Calculated properties

formula; symmetry; method; remark; result
FeSc2AlO6; Pmn21; r²SCAN+U; -; "volume of the conventional unit cell (Z = 2) 214.8 Å³; volume per atom 10.74 Å³"
Ba₂SH₂; P-3m1; DFT-PBEsol; -; volume of the conventional unit cell (5 atoms) 124.7 Å³
CeNiAlSi3; Cmcm; DFT-HSE06; doubtful: it relaxed to a cell whose proportions differ from the given one's by over 8%; "volume of the conventional unit cell 390.0 Å³; number of atoms in the cell 24"
ScS2; C2/m; DFT-r2SCAN; -; "cell volume V (Z = 4) 235.9 Å³; volume per atom 19.66 Å³"
YbPdPt4; Cmmm; DFT-PBEsol; -; "unit cell volume (Z = 2) 209.6 Å³; volume per atom 17.47 Å³"
CsLiWO₄ (caesium lithium tungstate); F-43m; r²SCAN+rVV10; -; unit cell volume (Z = 4) 591.1 Å³
AlScBiN₃; P3m1; PET-MAD-S 1.6 (machine-learned potential); -; "cell volume 71.76 Å³; number of formula units Z 1"
BiNaO₂; P6₃/mmc; SevenNet-l3i5 (machine-learned potential); -; unit cell volume (Z = 2) 155.1 Å³